* AuV8Ta3 [P3m1, #156]: r²SCAN average volume per atom 15 A^3/atom
* CaCd2Sb2 [P-3m1], holes: HSE06+SOC maximum S²σ/τ at room temperature for abs(S) ≥ 100 μV/K 5.0 ×10¹⁰ W/(m K² s)
* SnPbSSe [Cm, #8], (010) face, t_film = 4.2 Å: r²SCAN VBM depth below vacuum 5.3 eV
* NiCr3P6O24 [P1, #1]: r2SCAN+U per-atom electron population of the occupied Ni(3d) states 8.0, EF-referenced center of mass of the occupied Ni 3d partial DOS -3.53 eV, per-atom electron population of the occupied Cr(3d) states 3.9, EF-referenced center of mass of the occupied Cr 3d partial DOS -3.75 eV, per-atom electron population of the occupied P(3p) states 1.0, EF-referenced center of mass of the occupied P 3p partial DOS -5.39 eV
* amorphous silicon boron oxide (Si0.52B0.48O1.76): r2SCAN+rVV10 (remark: a learned potential made the glass; the cells have voids) site-averaged B Born charge 2.18 e, site-averaged O Born charge -1.55 e, site-averaged Si Born charge 3.21 e
* Ca2CuF8 [C2/m]: r²SCAN magnetic moment per atom 0.0 Bohr magnetons per atom
* GaCuHf [P-6m2, #187]: r²SCAN volume-normalised absorption cross-section of a small spherical particle in water over 400–700 nm 15 μm²/μm³, volume-normalised absorption cross-section of a small spherical particle in water over 700–1350 nm 4.3 μm²/μm³
* HgAu4Sb12 [Im-3, #204], (321) face: r²SCAN surface energy γ 0.4 J m⁻²
* VNb2O7 [P2_1/c, #14]: r2SCAN+U+rVV10 magnetic moment per atom 0.0 Bohr magnetons per atom
* La9Al3O2 [P-3m1], (10-10) surface, ending in half a plane of LaAl over 2 La: r²SCAN surface energy γ 1.0 J m⁻²
* Sr2Pt4Al3 [Cmce]: r²SCAN ΔHf -1.0 eV per atom
* C12H13BrO3 [P21]: r2SCAN+rVV10 shear modulus G 7.0 GPa, modulus of elasticity in tension 18.0 GPa, Poisson ratio (ν) 0.28, density 1.79 g/cm^3, inverse volume compressibility 13.5 GPa, AU 1.8
* MoLa6O12 [R-3, #148]: r²SCAN density-of-states mass of conduction electrons 16 m_e, Nc at room temperature 1.6e+21 cm^-3, energy separation between the two lowest conduction bands 0.03 eV, hole mass 5.5 m_e, mh* (DOS) 15 m_e, effective density of states in the valence band at room temperature 1.4e+21 cm^-3
* WBa2O5 [Pnma, #62]: r²SCAN Ba-projected ⟨ωph⟩ 100 cm⁻¹, W-projected ⟨ωph⟩ 187 cm⁻¹, O-projected ⟨ωph⟩ 405 cm⁻¹
* CoMnGe [P4/nmm, #129]: r²SCAN Vzz at the Mn nucleus -3.33 ×10²¹ V/m², quadrupole asymmetry parameter for manganese 0.00, magnitude of CQ(Mn) 26.6 MHz, highest pure quadrupole resonance frequency of manganese 7.98 MHz, Vzz at the Co nucleus -0.93 ×10²¹ V/m², quadrupole asymmetry parameter for cobalt 0.00
* NbBaO2N [P4mm, #99]: r²SCAN magnitude of CQ(Nb) 11.5 MHz, highest pure quadrupole resonance frequency of niobium 1.92 MHz, Vzz at the O nucleus 2.68 ×10²¹ V/m², quadrupole asymmetry parameter for oxygen 0.92, magnitude of CQ(O) 1.66 MHz, highest pure quadrupole resonance frequency of oxygen 0.444 MHz
* Sc2Sr3O6 [I4/mmm, #139]: HSE06 calculated energy band gap 4.0 eV
* PuRb3F7 [Cm, #8]: r²SCAN magnetic moment per atom 0.4 Bohr magnetons per atom
* gallium niobate [C2/m, #12]: r²SCAN √⟨u_a²⟩ of O at 298 K 0.088 Å, rms displacement of O along the b axis at 298 K 0.085 Å, root-mean-square displacement of oxygen along the c axis at 298 K 0.081 Å
* InZr3B [Pm-3m, #221]: PBEsol direction-averaged ωp 3.329 eV, orientation-averaged ρλ product 16.79 10⁻¹⁶ Ω m², ν_VRH 0.224, polycrystalline P-wave velocity 5.855 km s⁻¹, shear sound speed (polycrystalline) 3.490 km s⁻¹, Debye characteristic temperature from elastic data 426.2 K
* InPd4Ca2Sb3 [P-4m2, #115]: r²SCAN cell length a 4.479 Å, c-axis lattice parameter 11.09 Å
* Ti2N [P-31m]: HSE06 density of states N(E) averaged over approximately EF ± 0.2 eV 0.519 states/eV per atom
* K2TiSi3O9·H2O [P2_12_12_1, #19]: r²SCAN stiffness matrix element C44 37.7 GPa, stiffness matrix element C55 34.2 GPa, stiffness matrix element C66 41.2 GPa
* NiIrB [Fdd2]: r²SCAN average volume per atom 11 A^3/atom
* HfSrTe3 [C2/m, #12]: r2SCAN+rVV10 (remark: without LO-TO splitting) top zone-centre optical mode 167 cm⁻¹
* Rb2SeCl4I2 [I4/m, #87]: MACE-MPA-0 (machine-learned potential) average volume per atom 37 A^3/atom
* Sn3PbO8 [Pm]: r²SCAN average volume per atom 12 A^3/atom
* TlHoSe2 [R-3m], at 600 K: r2SCAN+rVV10 median MFP of heat-carrying phonons 4.1 nm, median phonon group velocity (heat-carrying modes) 1.6 km s⁻¹, median phonon scattering time for heat-carrying modes 2.9 ps
* V2MoO8(010)/hexagonal MoS2(0001) interface: r2SCAN+rVV10 with HSE06 band edges Ev(film) - Ev(substrate) -1.93 eV, Ec(film) - Ec(substrate) -1.43 eV
* Hf3CS3 [P2_1/m, #11]: r²SCAN (remark: metallic, and in good metals electrons carry most of the heat) K/μ 1.32, speed of sound (longitudinal) 4.78 km s⁻¹, shear sound velocity 2.93 km s⁻¹, average speed of sound 3.23 km s⁻¹, Debye characteristic temperature 370 K, minimum phonon thermal conductivity 0.87 W m-1 K-1
* TaNbPd2B2 [Amm2]: r²SCAN stiffness matrix element C44 166 GPa, stiffness matrix element C55 154 GPa, stiffness matrix element C66 204 GPa
* NbSBr3 [C2/c]: r2SCAN+rVV10 Vzz at the Nb nucleus -12.6 ×10²¹ V/m², quadrupole asymmetry parameter for niobium 0.11, magnitude of CQ(Nb) 97.3 MHz, highest pure quadrupole resonance frequency of niobium 16.2 MHz, Vzz at the S nucleus 18.2 ×10²¹ V/m², quadrupole asymmetry parameter for sulfur 0.08